Calculated properties

r2SCAN run on alpha-B, Sn_B defect (6-fold site), 1 in 48 finished: unit cell dimension a = 4.983 Å, cell parameter along the c axis = 12.86 Å, average distance from the dopant site to its 6 nearest neighbors = 2.147 Å, per-atom volume change ΔV/V_0 = 5.362 %
r2SCAN+U run on double perovskite Y2NiRuO6, at 300 K finished: median mean free path of heat-carrying phonons = 47 nm, v_median of heat-carrying phonons = 3.2 km/s, thermal-conductivity-weighted median phonon lifetime = 11 ps
r2SCAN run on La3BiO6 (P2_1/c) finished: shear modulus μ = 33 GPa, tensile modulus = 87 GPa
HSE06 with spin–orbit coupling run on Cu2WTe4 (I-42m), holes finished: largest ratio of power factor to scattering time at room temperature = 6.4 ×10¹⁰ W/(m K² s), largest ratio of power factor to scattering time at 600 K = 17 ×10¹⁰ W/(m K² s), largest ratio of power factor to scattering time at 900 K = 31 ×10¹⁰ W/(m K² s)